compound & symmetry & theory & perceptual lightness L* & CIE a* & CIELAB yellow-blue coordinate b* & CIE 1976 a,b chroma \\
\hline
fluorite-type NbH2 & #225 & r2SCAN & 74 & 2 & -6 & 6 \\
monoclinic MoRhPt3 & #8 & r2SCAN & 87 & 0.00 & 0.00 & 1 \\
Y2CmN3 & P-3m1 & r2SCAN & 58 & 0.00 & 2 & 2 \\
Ni4CuAl5 & P4/mmm & r2SCAN & 75 & -9 & -4 & 10 \\
tetragonal La2PtCu4Ga3 & #115 & r2SCAN & 80 & 3 & 6 & 7 \\
orthorhombic Mg2Ag3Ga2 & #71 & r2SCAN & 88 & 2 & 0.00 & 2 \\
Mg6GaSn & Amm2 & r2SCAN & 93 & 0.00 & 0.00 & 0.00 \\
Ba2CaAu4Ge3 & P-4m2 & r2SCAN & 78 & 0.00 & 1 & 1 \\
tetragonal Li2In5 & #127 & r2SCAN & 95 & 0.00 & 0.00 & 0.00 \\
tetragonal Ca2Pt3AuAl4 & #115 & r2SCAN & 87 & 1 & 4 & 4 \\
cubic Cu2MnIn & #225 & r2SCAN & 71 & 25 & 7 & 26 \\
tetragonal Sc2Rh & #140 & r2SCAN & 74 & 2 & 7 & 8 \\
tetragonal LaZnGeO & #129 & r2SCAN & 62 & -3 & -18 & 19 \\
tetragonal VRh6Ge & #123 & r2SCAN & 89 & -1 & 1 & 1 \\
monoclinic ScZrPd3 & #12 & r2SCAN & 70 & 5 & -2 & 6 \\
hexagonal EuPdP & #194 & r2SCAN & 72 & 0.00 & 5 & 5 \\
orthorhombic Sc2ZrNiIr2Al3 & #38 & r2SCAN & 79 & -2 & -1 & 2 \\
tetragonal ScHf2Pd2 & #127 & r2SCAN & 81 & -3 & 14 & 14 \\
orthorhombic SrCaAl2 & #38 & r2SCAN & 75 & 1 & 5 & 6 \\
monoclinic BaMg3Ag & #11 & r2SCAN & 86 & 0.00 & 1 & 1 \\
YRhAl & Pnma & r2SCAN & 78 & -2 & -2 & 3 \\
rhombohedral Na2Pt3Ga & #166 & r2SCAN & 79 & 2 & 3 & 4 \\
InTiTe2 & P-3m1 & r²SCAN+rVV10 & 68 & 3 & -5 & 6 \\
orthorhombic ZrPdZn2 & #59 & r2SCAN & 77 & 0.00 & 3 & 3 \\